{"formula": "Heusler HfNi2Al (110) surface", "sg": "Fm-3m", "case": "thickness t = 8.5 Å", "xc": "HSE12s+SOC", "work function [eV]": 4.00}
{"formula": "HfBeGe", "sg": "P-6m2", "case": "(11-20) surface", "xc": "PBEsol", "work function [eV]": 4.64}
{"formula": "TaNbW4 (10-10) surface", "sg": "P-3m1", "case": "thickness t = 11.7 Å", "xc": "PBEsol", "work function [eV]": 4.27}
{"formula": "VB4", "sg": "Immm", "case": "(001) surface", "xc": "r2SCAN", "work function [eV]": 4.07}
{"formula": "Ti3Pd2", "sg": "P4/mmm", "case": "(105) surface", "xc": "r2SCAN", "work function [eV]": 4.02}
{"formula": "TaNb11 (011) surface", "sg": "Immm", "case": "Nb-terminated, with Nb, Nb, Nb, Nb and Ta beneath", "xc": "r2SCAN", "work function [eV]": 3.73}
{"formula": "LaRhSi2 (010) surface", "sg": "Cmcm", "case": "Rh-terminated, with 2 Si beneath", "xc": "r2SCAN", "work function [eV]": 4.44}
{"formula": "LiCr4N5 (130) surface", "sg": "I4/m", "xc": "r2SCAN", "work function [eV]": 4.18}
{"formula": "Ru3Ga2Al", "case": "(010) film, about 13 Å thick ({110} on the underlying cubic axes)", "xc": "WC", "work function [eV]": 4.61}
{"formula": "SrSc3(BO3)4 (10-11) surface", "sg": "R32", "case": "O-terminated, with O and Sc beneath", "xc": "r2SCAN", "work function [eV]": 6.42}
{"formula": "Sc6AsS5 (010) surface", "sg": "C2/m", "case": "Sc2S2-terminated, with Sc2AsS beneath", "xc": "r2SCAN", "work function [eV]": 2.83}
{"formula": "Zr4Co3Rh (100) surface", "sg": "Pm", "case": "Zr-terminated, with Co beneath", "xc": "r2SCAN", "work function [eV]": 3.84}
{"formula": "CoNi2Sn4", "sg": "C2/m", "case": "(110) surface, 7.6 Å film", "xc": "r2SCAN+rVV10", "work function [eV]": 4.60}
{"formula": "TiPt4", "case": "(001) film, thickness: approx. 14 Å, indexing: ordered cell, substitution: Au for outermost Pt", "xc": "LDA", "work function [eV]": 5.27}
{"formula": "luberoite (Pt5Se4)", "case": "(10-1) face, Se-terminated, with Pt, Se and Pt beneath", "xc": "r2SCAN", "work function [eV]": 5.46}
{"formula": "Fe2AlSi", "sg": "Pm-3m", "case": "(111) surface, ending in Fe over AlSi3", "xc": "r2SCAN", "work function [eV]": 4.51}
{"formula": "Co6Si2B", "sg": "P-62m", "case": "(10-10) surface", "xc": "r2SCAN", "work function [eV]": 4.78}
{"formula": "CeRuSn", "sg": "C2/m", "case": "(31-1) surface", "xc": "r2SCAN", "work function [eV]": 3.51}
{"formula": "Ti3Cu (321) surface", "sg": "Pm-3n", "xc": "PBEsol", "work function [eV]": 3.69}
{"formula": "V3SiC (150) surface", "sg": "Cmcm", "xc": "r2SCAN", "work function [eV]": 4.27}
{"formula": "Sc3AuO", "sg": "Imma", "case": "(001) surface", "xc": "r2SCAN", "work function [eV]": 2.85}
{"formula": "MnRuAs (11-21) surface", "sg": "P-62m", "case": "RuAs-terminated, with Mn beneath", "xc": "r2SCAN", "work function [eV]": 4.57}
{"formula": "Heusler Pd2ZrIn (100) surface", "case": "terminated by a half layer of Pd, with ZrIn beneath", "xc": "r2SCAN", "work function [eV]": 4.12}
{"formula": "PrSn2 (010) surface", "sg": "Cmmm", "xc": "r2SCAN", "work function [eV]": 4.43}
{"formula": "Rh3IrGe4 (10-1) surface", "sg": "Pm", "case": "Ge-terminated, with Ge and RhIr beneath", "xc": "r2SCAN", "work function [eV]": 4.95}
{"formula": "TmMo6Se8 Chevrel phase (11-20) surface", "case": "Se-terminated, with Se and Mo beneath", "xc": "r2SCAN", "work function [eV]": 5.16}
{"formula": "Nb2CuCS2", "sg": "P3m1", "case": "(11-20) surface, 10.0 Å film", "xc": "PBEsol", "work function [eV]": 4.52}
{"formula": "BaRhSiH (001) surface", "sg": "P4/nmm", "xc": "r2SCAN", "work function [eV]": 2.68}
{"formula": "zirconium digermanide (ZrGe2)", "sg": "Cmcm", "case": "(131) face", "xc": "r2SCAN", "work function [eV]": 4.31}
{"formula": "ScRh2In (111) surface", "sg": "P4/mmm", "xc": "r2SCAN", "work function [eV]": 4.56}
{"formula": "marcasite-type RuTe2", "sg": "Pnnm", "case": "(110) surface, ending in Te over Te and 2 Ru", "xc": "r2SCAN", "work function [eV]": 5.03}
{"formula": "La2N2Se", "sg": "C2/c", "case": "(001) surface, ending in N over La", "xc": "r2SCAN", "work function [eV]": 3.96}